{"formula": "NaOsO3", "sg": "Pnma, No. 62", "xc": "BEEF-vdW", "formation energy per atom [eV per atom]": -1.26}
{"formula": "Zr2Pd3Ga4", "sg": "Cmce, No. 64", "xc": "r²SCAN", "formation energy per atom [eV per atom]": -0.70}
{"formula": "TaNb2Mo2Si10", "sg": "Fmmm, No. 69", "xc": "MACE-MPA-0 (machine-learned potential)", "formation energy per atom [eV per atom]": -0.47}
{"formula": "Mg7CuO8", "sg": "R-3m, No. 166", "xc": "LDA", "remark": "doubtful: it includes the strain energy of another functional's geometry", "formation energy per atom [eV per atom]": -2.82}
{"formula": "LaAcPa2O8", "sg": "I-4m2, No. 119", "xc": "r²SCAN", "formation energy per atom [eV per atom]": -3.92}
{"formula": "NaLi2CuS2", "sg": "Ibam, No. 72", "xc": "r²SCAN", "formation energy per atom [eV per atom]": -1.12}
{"formula": "PbZnTe2", "sg": "P4/mmm, No. 123", "xc": "r²SCAN", "formation energy per atom [eV per atom]": -0.24}
{"formula": "K2Ge2Te3", "sg": "P2_13, No. 198", "xc": "r2SCAN+rVV10", "formation energy per atom [eV per atom]": -0.56}
{"formula": "Sr2ZrAlO6", "sg": "Fm-3m, No. 225", "xc": "MACE-MPA-0 (machine-learned potential)", "formation energy per atom [eV per atom]": -3.06}
{"formula": "SrMg2Pt", "sg": "Cmcm, No. 63", "xc": "PBEsol", "formation energy per atom [eV per atom]": -0.58}
{"formula": "CaYNiF7", "sg": "P6_3mc, No. 186", "xc": "r2SCAN+U", "formation energy per atom [eV per atom]": -3.58}
{"formula": "Rb3NbO8", "sg": "I-42m", "xc": "r²SCAN", "formation energy per atom [eV per atom]": -1.53}
{"formula": "Sc3ZnAl3Si2", "sg": "P-62m, No. 189", "xc": "PBEsol", "formation energy per atom [eV per atom]": -0.61}
{"formula": "TiNb4N5", "sg": "C2/m, No. 12", "xc": "LDA", "remark": "doubtful: it includes the strain energy of another functional's geometry", "formation energy per atom [eV per atom]": -1.56}
{"formula": "YBi2CuO6", "sg": "Pbca, No. 61", "case": "spin-unpolarized", "xc": "r2SCAN+rVV10", "formation energy per atom [eV per atom]": -1.79}
{"formula": "Cr3Ga4", "sg": "C2/m, No. 12", "xc": "r²SCAN", "formation energy per atom [eV per atom]": -0.07}
{"formula": "Sr2Cu3Zn5", "sg": "P-4m2, No. 115", "xc": "r²SCAN", "formation energy per atom [eV per atom]": -0.14}
{"formula": "seligmannite PbCuAsS3", "xc": "revPBE", "formation energy per atom [eV per atom]": -0.28}
{"formula": "TiIr2Cu", "sg": "P4/mmm, No. 123", "xc": "MS-PBEl", "remark": "doubtful: it includes the strain energy of another functional's geometry", "formation energy per atom [eV per atom]": -0.53}
{"formula": "AgInS2", "sg": "P3m1, No. 156", "xc": "r2SCAN+rVV10", "formation energy per atom [eV per atom]": -0.44}
{"formula": "WPt6Ga", "sg": "P4/mmm, No. 123", "xc": "r²SCAN", "formation energy per atom [eV per atom]": -0.33}
{"formula": "AlCr2Te4", "sg": "Fd-3m, No. 227", "xc": "r2SCAN+rVV10", "formation energy per atom [eV per atom]": -0.45}
{"formula": "NdGa2Al2", "sg": "I4/mmm, No. 139", "xc": "r²SCAN", "formation energy per atom [eV per atom]": -0.51}
{"formula": "Sr2YMn2O7", "sg": "P2_1/m, No. 11", "xc": "r2SCAN+U", "formation energy per atom [eV per atom]": -2.86}
{"formula": "Tm6UO12", "sg": "R-3, No. 148", "xc": "r²SCAN", "formation energy per atom [eV per atom]": -3.93}
{"formula": "Zn2Ni3SbO8", "sg": "P4332", "xc": "r²SCAN", "formation energy per atom [eV per atom]": -1.44}
{"formula": "RuNi3Cu4", "sg": "P-4m2", "xc": "r²SCAN", "remark": "doubtful", "formation energy per atom [eV per atom]": 0.13}
{"formula": "ScxIn1−xNbO4 (x = 0.75)", "sg": "P2/c, No. 13", "case": "disordered solid solution", "xc": "r²SCAN", "formation energy per atom [eV per atom]": -3.15}
{"formula": "Ta2WAu2", "sg": "I4/mmm, No. 139", "xc": "optB86b-vdW", "formation energy per atom [eV per atom]": -0.15}
{"formula": "Y5Si2Bi", "sg": "I4/mcm, No. 140", "xc": "r²SCAN", "formation energy per atom [eV per atom]": -0.80}
{"formula": "Bi3Se2S2Cl", "sg": "C2/m, No. 12", "xc": "r2SCAN+rVV10", "formation energy per atom [eV per atom]": -0.56}
{"formula": "Li4CuNi3O8", "sg": "C2/m, No. 12", "xc": "r2SCAN+U", "formation energy per atom [eV per atom]": -1.44}